First-principles data

[hybrid DFT (HSE06)] Rb6RuF12 (R-3): calculated band gap = 0.11 eV